Crystal	Symmetry	Method	Result
CoTi2	Fm-3m	GGA-PBE	unit cell volume 195.1 Å³; number of formula units Z 4
Fe5Pt	P-3m1, #164	GGA-PBE	unit cell volume 76.96 Å³; number of formula units Z 1
Na3Ca2TaO6	Fddd, #70	r²SCAN	cell volume V 1218 Å³; number of formula units Z 8; volume per atom 12.69 Å³
hexagonal tungsten mononitride	P-6m2, #187	LAK	unit cell volume (Z = 1) 20.65 Å³; volume per atom 10.33 Å³
Pb4Cd2Se5Te	P-3m1, #164	PET-OMat-S (machine-learned potential)	conventional cell volume 344.7 Å³; number of formula units Z 1
CoCuSi2	Pmn21, #31	MACE-MPA-0 (machine-learned potential)	unit cell volume 99.64 Å³; number of formula units Z 2; volume per atom 12.46 Å³
MgMn2MoO6	R3, #146	r²SCAN	conventional cell volume (hexagonal axes) 325.2 Å³; number of atoms in the cell 30
SnGeN2	Ima2, #46	optB88-vdW	cell volume V 236.3 Å³; number of atoms in the cell 16
CsMg2InBr6	P-6m2, #187	r²SCAN	unit cell volume (Z = 1) 316.0 Å³
rhombohedral nickel(III) fluoride	R-3c, #167	r2SCAN+rVV10	unit-cell volume (hexagonal axes) 248.5 Å³; number of formula units Z 6
Tc2FeB2	P4/mbm, #127	r²SCAN	cell volume V (Z = 2) 101.2 Å³; volume per atom 10.12 Å³
GeC2Si5	Amm2	GGA-PBEsol	conventional cell volume 236.3 Å³; number of formula units Z 2; volume per atom 14.77 Å³
TlAsS2	R-3m, #166	GGA-PBE	unit cell volume (hexagonal axes) 281.4 Å³; number of formula units Z 3; volume per atom 23.45 Å³
Bi3Te4	R-3m, #166	vdW-DF-cx	unit-cell volume (hexagonal axes, Z = 3) 705.2 Å³
Cs2LaBiS4	P2/m, #10	PBEsol+D3(BJ)	unit cell volume 235.3 Å³; number of atoms in the cell 8
Ag16Cd7MnSi8O32	P1, #1	r²SCAN	volume of the unit cell (Z = 1) 850.6 Å³
C14F8S2	P21/c, #14	r2SCAN+D3(BJ)	unit cell volume 618.1 Å³; number of formula units Z 2; volume per atom 12.88 Å³
dimolybdenum nitride	P63/mmc, #194	PET-MAD-S 1.6 (machine-learned potential)	unit cell volume 71.23 Å³; number of formula units Z 2; volume per atom 11.87 Å³
CsY2TlSe4	P-6m2	SCAN	conventional cell volume (Z = 1) 245.0 Å³
Ni2Be3B	R-3m, #166	r²SCAN	unit cell volume (hexagonal axes, Z = 3) 139.7 Å³; volume per atom 7.760 Å³
Cs2PdSe2	Immm, #71	PET-OMAD-S (machine-learned potential)	volume of the conventional unit cell (Z = 2) 311.2 Å³
NiAs-type chromium(II) telluride	P63/mmc, #194	MACE-MPA-0 (machine-learned potential)	unit cell volume (Z = 2) 93.31 Å³; volume per atom 23.33 Å³
CuScAlSe2Te2	C2, #5	GGA-PBEsol	volume of the conventional unit cell 362.5 Å³; number of atoms in the cell 14
CdBePN3	Cc, #9	HSEsol	volume of the conventional unit cell 232.8 Å³; number of formula units Z 4